Sr2Au3AlSi4 (space group P-4m2); DFT-PBEsol; cell volume: 193.9 Å³; number of atoms in the cell: 10
KInTe2 (space group I4/mcm); DFT-PBEsol; cell volume: 532.0 Å³; number of atoms in the cell: 16
Zr13Pd11Cu2Pb13 (space group R3); DFT-r2SCAN; cell volume (hexagonal axes): 5157 Å³; number of atoms in the cell: 234; volume per atom: 22.04 Å³
Pb4CdS3Se2 (space group I4mm); DFT-r2SCAN; cell volume (20 atoms): 533.4 Å³
AlIrLi2 (space group I4/mmm); AM05; cell volume: 108.9 Å³; number of atoms in the cell: 8; volume per atom: 13.62 Å³
Pb2HfTiO6 (space group P4/mmm); DFT-r2SCAN; cell volume: 131.4 Å³; number of formula units Z: 1
In3Al5As3Sb5 (space group R3m); DFT-r2SCAN; cell volume (hexagonal axes, 48 atoms): 1391 Å³
Nb2As3P (space group C2/m); DFT-PBE; cell volume: 427.9 Å³; number of formula units Z: 4
RhIr2Pt (space group Pmm2); DFT-r2SCAN; cell volume (Z = 1): 57.32 Å³; volume per atom: 14.33 Å³
NaSn2VO6 (space group P21/c); r2SCAN+U; cell volume: 519.2 Å³; number of formula units Z: 4
zirconium silicon selenide (space group P4/nmm); r2SCAN+rVV10; cell volume: 111.3 Å³; number of atoms in the cell: 6
AgAuPb4 (space group I422); DFT-PBE; cell volume (Z = 2): 322.5 Å³